With HSE06, we obtain for SiC (silicon carbide) (P-3m1) a unit-cell volume of 125.9 Å³ and a number of atoms in the cell of 12.
Calculations on Lu<sub>3</sub>O<sub>4</sub>Br (P4/mmm) with AM05 yield a unit-cell volume of 129.4 Å³ and a number of formula units Z of 1.